{"compound": "Ba6RuOsN6O", "space_group": "R3, #146", "method": "DFT (r2SCAN)", "remark": "doubtful: the cells may be in different spin or electronic states, so their differences needn't come from the stated change; another spin order may be lower", "net magnetic moment [μB per formula unit]": 4.00}